First-principles data

Formula  Space group  System  Method  Remark  Result  experiment
O5S2Sm2Ti2  I4/mmm  -  r²SCANh  4f levels left out  computed band gap 1.85 eV  band gap 2.0 eV (approximate value)
Co3IrPt4  P-3m1  -  DFT (r2SCAN)  -  volume 13.8 Å³/atom  -
CuEr2KS4  Cmcm  -  DFT (r2SCAN)  -  hole mass (along a) 0.42 m_e; hole mass (along c) 1.4 m_e; hole mass (along b) 5.1 m_e  -
Rb2Cu2TiS4  P42/mcm  S vacancy, in the growth that favours it most  r²SCAN with HSE06 band edges  further charges may be stable  formation energy with Fermi level at valence band top (charge +2) 1.18 eV; formation energy with Fermi level at valence band top (charge +1) 1.13 eV; formation energy with Fermi level at valence band top (charge 0) 2.77 eV  -
AgInMg2Se4  I-42m  -  r²SCAN+SOC  -  undoped Seebeck coefficient (a, 900 K) -736 μV/K; undoped Seebeck coefficient (c, 900 K) -778 μV/K  -
Al2CLaMn2  P4/mmm  -  DFT (r2SCAN)  -  nearest neighbours (Mn–C) 2.06 Å; nearest neighbours (Mn–Al) 2.59 Å; nearest neighbours (La–C) 2.91 Å  -
CuMnO8P2  P21/m  -  DFT (r2SCAN)  -  volume 10.7 Å³/atom  -
CrNb2Pt9  P4/mmm  -  r²SCAN+SOC  -  orbital moments (spins along c, Cr) 0.054 μB  -
H6O6Rb3Sc  R-3c  -  DFT (r2SCAN)  -  bulk modulus 27 GPa  -
C7H3NO4Zn  Pna21  -  r²SCAN+rVV10  -  bulk modulus 29 GPa  -
La5Sc2Y5  C2/m  -  DFT (r2SCAN)  -  states at the Fermi level 1.08 per eV per atom  -
zinc tantalate (ZnTa2O6)  P42/mnm  -  DFT (r2SCAN)  -  bulk over shear modulus 2.28; longitudinal sound speed 6.24 km/s; transverse sound speed 3.28 km/s; mean sound speed 3.67 km/s; Debye temperature 484 K; minimum lattice thermal conductivity 1.4 W/(m K)  -
Fe5IrSi2  R3m  -  DFT (r2SCAN)  -  shear modulus 77 GPa; Young's modulus 205 GPa  -
VWCrRh9  R3m  -  DFT (r2SCAN)  -  electrons per atom (filled shells, V 3d) 3.7; band centre from the Fermi level (filled shells, V 3d) -2.35 eV; electrons per atom (filled shells, W 5d) 4.7; band centre from the Fermi level (filled shells, W 5d) -3.52 eV; electrons per atom (filled shells, Cr 3d) 4.9; band centre from the Fermi level (filled shells, Cr 3d) -2.22 eV  -
Ir3OTa2Ti3(11-22)  P63/mcm  -  DFT (PBEsol)  -  surface energy 2.34 J/m2  -
Cu7S4  Pnma  -  DFT (r2SCAN)  -  unscreened plasma energy of free electrons 1.84 eV; least unscreened plasma energy over polarisations 1.09 eV; lowest plasmon 18.72 eV; sunlight absorbed by an opaque piece 71 %; daylight through a 10 nm film 58 %; width of hyperbolic range 0.00 eV  -